* Ga2 Ir3 La1 (space group P6/mmm), Ir-193 Mossbauer data: r2SCAN meta-GGA Ir isomer shift relative to Ir metal -0.20 mm/s
* Ir1 Pd1 Ta2 (space group P4/mmm), Ir-193 Mossbauer data: r2SCAN meta-GGA Ir isomer shift relative to Ir metal 1.02 mm/s
* Ba3 Ir2 O7 (space group I4/mmm), Ir-193 Mossbauer data: r2SCAN meta-GGA Ir isomer shift relative to Ir metal -1.53 mm/s
* Y3MgRuIr2Zn2 (space group Amm2), 193Ir Mössbauer spectrum: r2SCAN meta-GGA Ir isomer shift relative to Ir metal 2.17 mm/s
* Cr1 Ir1 Mn1 Ti1 (space group F-43m), Ir-193 Mossbauer data: r2SCAN meta-GGA Ir isomer shift relative to Ir metal 1.23 mm/s, quadrupolar splitting for Ir 0.00 mm/s
* LaIr (space group Cmcm), 193Ir Mössbauer spectrum: r2SCAN meta-GGA Ir isomer shift relative to Ir metal 2.10 mm/s
* Cu5 Ir1 (space group C2/m), Ir-193 Mossbauer data: r2SCAN meta-GGA Ir isomer shift relative to Ir metal 0.39 mm/s
* Co4 Fe3 Ir1 (space group P4/mmm), Ir-193 Mossbauer data: r2SCAN meta-GGA Ir isomer shift relative to Ir metal 0.73 mm/s
* Br6 Hg1 Ir1 (space group C2/m), Ir-193 Mossbauer data: r2SCAN+rVV10 Ir isomer shift relative to Ir metal -1.20 mm/s
* YIrPdSi2 (space group I-4m2), 193Ir Mössbauer spectrum: r2SCAN meta-GGA Ir isomer shift relative to Ir metal -0.13 mm/s
* Ir2 Pd1 Sc4 Zn1 (space group R-3m), Ir-193 Mossbauer data: r2SCAN meta-GGA Ir isomer shift relative to Ir metal 1.93 mm/s
* CsRhIrSb2 (space group I-4m2), 193Ir Mössbauer spectrum: r2SCAN+rVV10 Ir isomer shift relative to Ir metal -0.65 mm/s
* Ir1 Mn4 Ti5 (space group P4/mmm), Ir-193 Mossbauer data: r2SCAN meta-GGA Ir isomer shift relative to Ir metal 1.35 mm/s
* Ir1 Pt1 Rh2 (space group Pmmm), Ir-193 Mossbauer data: r2SCAN meta-GGA Ir isomer shift relative to Ir metal 0.42 mm/s
* Ga1 Hf1 Ir1 Pd1 (space group I-4m2), Ir-193 Mossbauer data: r2SCAN meta-GGA Ir isomer shift relative to Ir metal 0.10 mm/s
* Mg2Ir2Al (space group P4/mbm), 193Ir Mössbauer spectrum: r2SCAN meta-GGA Ir isomer shift relative to Ir metal 0.59 mm/s
* Au1 Hf4 Ir1 (space group P4/mmm), Ir-193 Mossbauer data: r2SCAN meta-GGA Ir isomer shift relative to Ir metal 1.36 mm/s
* Ir1 Sc2 (space group Fd-3m), Ir-193 Mossbauer data: r2SCAN meta-GGA Ir isomer shift relative to Ir metal 1.91 mm/s
* Cs1 Ir1 O6 Po1 (space group Imma), Ir-193 Mossbauer data: r2SCAN meta-GGA Ir isomer shift relative to Ir metal 0.48 mm/s
* Cu1 Ir2 Sn1 (space group Fm-3m), Ir-193 Mossbauer data: r2SCAN meta-GGA Ir isomer shift relative to Ir metal -1.54 mm/s, quadrupolar splitting for Ir 0.00 mm/s
* Ba2 Ir1 Rh1 Sn4 (space group Amm2), Ir-193 Mossbauer data: r2SCAN meta-GGA Ir isomer shift relative to Ir metal -0.26 mm/s
* IrAuSn2 (space group P-3m1), 193Ir Mössbauer spectrum: r2SCAN meta-GGA Ir isomer shift relative to Ir metal -0.20 mm/s
* Ca1 In1 Ir1 Sn1 (space group Cmc2$_{1}$), Ir-193 Mossbauer data: r2SCAN meta-GGA Ir isomer shift relative to Ir metal 0.03 mm/s
* Br1 Cl5 Cs2 Ir1 (space group I4mm), Ir-193 Mossbauer data: r2SCAN+rVV10 Ir isomer shift relative to Ir metal -1.16 mm/s
* Au1 Ir2 Ta2 (space group P4/mbm), Ir-193 Mossbauer data: r2SCAN meta-GGA Ir isomer shift relative to Ir metal 1.57 mm/s
* La4Fe3IrSi4 (space group P-4m2), 193Ir Mössbauer spectrum: r2SCAN meta-GGA Ir isomer shift relative to Ir metal 0.69 mm/s
* Ag1 Ir1 Mg4 (space group C2/m), Ir-193 Mossbauer data: r2SCAN meta-GGA Ir isomer shift relative to Ir metal -0.06 mm/s
* Cr2 Ir1 Rh1 (space group Cmmm), Ir-193 Mossbauer data: r2SCAN meta-GGA Ir isomer shift relative to Ir metal 1.25 mm/s
* BaCa3Ir (space group P63/mmc), 193Ir Mössbauer spectrum: r2SCAN meta-GGA Ir isomer shift relative to Ir metal 1.62 mm/s
* Ag1 Ir1 Mg2 (space group Fm-3m), Ir-193 Mossbauer data: r2SCAN meta-GGA Ir isomer shift relative to Ir metal 0.38 mm/s, quadrupolar splitting for Ir 0.00 mm/s